Calculated properties

orthorhombic CSi5 (C222) (+3% biaxial strain in the (010) plane) was studied in r2SCAN meta-GGA, where its computed band gap equals 0.2 eV. monoclinic PbI2O6 (P2_1/c) was studied in HSE06 hybrid DFT, where its computed band gap equals 4.5 eV.